| compound | space group | theory | calculated band gap [eV] |
|---|---|---|---|
| PdCuSn₆ | P1̄, No. 2 | HSE06 | 0.00 |